Computed values

formula; space group; theory; result
CaAl₂C₂; P3̄m1; PBE0@PBE; calculated band gap E_g 2.35 eV
BaU₂O₇; I4₁/amd; r2SCAN+rVV10; V/N 15.1 Å³ per atom